Computed values

At the r2SCAN meta-GGA level, Rb₄TlF₅ [I4, No. 79] shows a conventional cell volume of 444.7 Å³ and a number of formula units Z of 2.

According to r2SCAN+rVV10, ZnBeS₂ [I-42d, No. 122] has a conventional cell volume of 266.2 Å³ and a number of atoms in the cell of 16.

At the r2SCAN meta-GGA level, RbYO₂ [R-3m, No. 166] shows a conventional cell volume (hexagonal axes, 12 atoms) of 205.0 Å³.

According to r2SCAN+rVV10, Mg₂HgZnSe₄ [I-42m, No. 121] has a conventional cell volume of 411.7 Å³ and a number of formula units Z of 2.

According to r2SCAN meta-GGA, ZnZrRuRh [F-43m] has a conventional cell volume of 245.0 Å³, a number of formula units Z of 4 and a volume per atom of 15.31 Å³.

According to PET-OMat-S (machine-learned potential), CdS [P6₃mc, No. 186] has a conventional cell volume (Z = 8) of 418.4 Å³ and a volume per atom of 26.15 Å³.

At the r2SCAN meta-GGA level, HfTiSn₂ [P4/mmm, No. 123] shows a conventional cell volume of 82.35 Å³ and a number of formula units Z of 1.

At the r2SCAN meta-GGA level, Zn₃CdTe₄ [P-43m, No. 215] shows a conventional cell volume of 241.3 Å³, a number of atoms in the cell of 8 and a volume per atom of 30.16 Å³.